DFT results

Pd3Ru (space group Pm-3m, #221)
functional: PET-OMAD-S (machine-learned potential)
unit-cell volume (Z = 1): 56.74 Å³

C54 TiGe2 (space group Fddd)
functional: r²SCAN
conventional cell volume (24 atoms): 379.7 Å³

MoWSi4 (space group Cmmm, #65)
functional: GGA-PBEsol
unit cell volume: 160.4 Å³
number of formula units Z: 2

Al3NPAs (space group Imm2, #44)
functional: PET-OMAD-S (machine-learned potential)
unit cell volume: 205.0 Å³
number of formula units Z: 2

SnCdAu2S3Te (space group Cm, #8)
functional: r²SCAN
unit cell volume: 425.7 Å³
number of atoms in the cell: 16

YLaO3 (space group P-6m2, #187)
functional: SevenNet-l3i5+D3(BJ) (machine-learned potential)
volume of the unit cell: 101.9 Å³
number of atoms in the cell: 5
volume per atom: 20.38 Å³

BeNaP (space group P63/mmc, #194)
functional: MACE-MPA-0 (machine-learned potential)
cell volume V (Z = 2): 101.8 Å³
volume per atom: 16.96 Å³

ZrSiO4 (space group P-4m2, #115)
functional: rigid-ion Morse (force field)
volume of the unit cell (6 atoms): 64.51 Å³

AgZn15O12S4 (space group Cm)
functional: r²SCAN
volume of the unit cell (Z = 2): 873.6 Å³

HfVCo2Si2 (space group Pmn21)
functional: r²SCAN
cell volume: 155.9 Å³
number of formula units Z: 2

PtZrSi (space group F-43m, #216)
functional: vdW-DF-cx
volume of the unit cell: 226.9 Å³
number of formula units Z: 4

Al2Rh (space group Fm-3m, #225)
functional: r²SCAN
unit cell volume (12 atoms): 197.9 Å³

BaUO3 (space group Imma)
functional: r²SCAN
unit cell volume (Z = 4): 345.0 Å³
volume per atom: 17.25 Å³

Ga4InN3As2 (space group R3m, #160)
functional: vdW-DF2
unit-cell volume (hexagonal axes, Z = 3): 556.2 Å³

InGaB2As3Sb (space group Cm)
functional: GGA-PBEsol
unit cell volume (Z = 2): 319.0 Å³

ordered Hf0.5Ti0.5B2 (space group Pmmm, #47)
functional: r²SCAN
cell volume (6 atoms): 55.47 Å³
volume per atom: 9.244 Å³